DFT results

Calculations on RbLuHf2O6 (Pmc21) with DFT-r2SCAN yield a volume of the unit cell of 263.6 Å³, a number of atoms in the cell of 20 and a volume per atom of 13.18 Å³. With DFT-r2SCAN, we obtain for Ta2Co3Cu (R-3m, rhombohedral) a volume of the unit cell (hexagonal axes, Z = 3) of 226.4 Å³. With DFT-HSE06, we obtain for TaTiC2 (P4/mmm, tetragonal) a volume of the unit cell of 42.10 Å³ and a number of formula units Z of 1. Calculations on MgPdAg (P4mm) with DFT-r2SCAN yield a volume of the unit cell of 98.28 Å³, a number of formula units Z of 2 and a volume per atom of 16.38 Å³. Calculations on Cd3SSe2 (Cm, monoclinic) with DFT-r2SCAN yield a volume of the unit cell of 665.6 Å³, a number of atoms in the cell of 24 and a volume per atom of 27.73 Å³. With r2SCAN+U, we obtain for brannerite-type MnV2O6 (C2/m, monoclinic) a volume of the unit cell (18 atoms) of 203.2 Å³ and a volume per atom of 11.29 Å³. With PET-OMat-S (machine-learned potential), we obtain for SbAs3Ag4Se8 (R-3m, rhombohedral) a volume of the unit cell (hexagonal axes) of 1077 Å³ and a number of atoms in the cell of 48. Calculations on LiSiB6 (Immm) with DFT-PBE yield a volume of the unit cell of 292.8 Å³ and a number of formula units Z of 4. Calculations on NbMo2WSe8 (Pmm2, orthorhombic) with GFN1-xTB (tight binding) yield a volume of the unit cell of 226.9 Å³, a number of atoms in the cell of 12 and a volume per atom of 18.91 Å³. Calculations on Pt6GeSi2 (P31m) with DFT-PBEsol yield a volume of the unit cell (9 atoms) of 132.9 Å³ and a volume per atom of 14.77 Å³. Calculations on MgGeTeO6 (P312, trigonal) with DFT-PBE yield a volume of the unit cell of 101.7 Å³, a number of atoms in the cell of 9 and a volume per atom of 11.30 Å³. With CHGNet 0.3.0 (machine-learned potential), we obtain for Ir5Au (Cmmm, orthorhombic) a volume of the unit cell (Z = 2) of 182.5 Å³. Calculations on KBa2O6Br (R-3) with WC yield a volume of the unit cell (hexagonal axes, 30 atoms) of 449.9 Å³. With DFT (LDA), we obtain for SrIrRhO6 (P312, trigonal) (remark: doubtful) a volume of the unit cell of 117.7 Å³, a number of atoms in the cell of 9 and a volume per atom of 13.08 Å³. Calculations on Be12V (I4/mmm, tetragonal) with PET-OMat-S (machine-learned potential) yield a volume of the unit cell of 216.4 Å³ and a number of atoms in the cell of 26. With DFT-r2SCAN, we obtain for Fe14GaAl (Cmmm, orthorhombic) a volume of the unit cell (32 atoms) of 382.1 Å³.